U3FePt2Ga3 (P-6) by SOGGA (remark: doubtful) -> cell volume 156.1 Å³, number of formula units Z 1
monoclinic WMo$_{2}$GaSi$_{5}$ (C2, #5) by r²SCAN -> conventional cell volume (18 atoms) 245.0 Å³, volume per atom 13.61 Å³
orthorhombic Rb$_{2}$TlPO$_{4}$ (Imm2, #44) by r²SCAN -> cell volume 302.2 Å³, number of atoms in the cell 16
hexagonal Zr$_{3}$C$_{2}$ (P6$_{3}$/mmc, #194) by GGA-PBEsol -> volume of the conventional unit cell 153.7 Å³, number of formula units Z 2
cubic VSi (P2$_{1}$3, #198) by r²SCAN -> unit cell volume (Z = 4) 104.6 Å³
tetragonal Fe$_{5}$Ge$_{4}$ (I4/m, #87) by r²SCAN -> volume of the conventional unit cell 244.4 Å³, number of formula units Z 2, volume per atom 13.58 Å³
monoclinic C$_{2}$HO$_{2}$NS$_{2}$ (P2$_{1}$/c, #14) by r2SCAN+D4 -> volume of the unit cell (32 atoms) 473.3 Å³
orthorhombic SnBrCl (Pnma, #62) by r2SCAN+rVV10 -> volume of the unit cell 329.2 Å³, number of atoms in the cell 12
rock-salt titanium nitride (Fm$\bar{3}$m, #225) by LDA -> unit cell volume 72.75 Å³, number of formula units Z 4
3R-MoS2 (R3m) by LDA -> cell volume V (hexagonal axes) 151.5 Å³, number of formula units Z 3
triclinic MnZn$_{15}$Ge$_{16}$SbAs$_{24}$P$_{7}$ (P1, #1) by r²SCAN -> unit cell volume (Z = 1) 1418 Å³
orthorhombic barium metasilicate by HSE -> cell volume V (20 atoms) 323.3 Å³
monoclinic NiTi (P2$_{1}$/m, #11) by r²SCAN (remark: doubtful) -> volume of the unit cell 54.10 Å³, number of formula units Z 2, volume per atom 13.53 Å³
orthorhombic PbSnS$_{2}$ (Pmm2, #25) by PET-OMAD-S (machine-learned potential) -> unit cell volume 99.39 Å³, number of formula units Z 1, volume per atom 24.85 Å³
tetragonal LiZn$_{2}$GaMg (I$\bar{4}$m2, #119) by HISS -> unit cell volume (Z = 2) 192.2 Å³, volume per atom 19.22 Å³
monoclinic scandium tantalate (ScTaO$_{4}$) (C2/m, #12) by GGA-PBEsol -> unit-cell volume (Z = 4) 325.9 Å³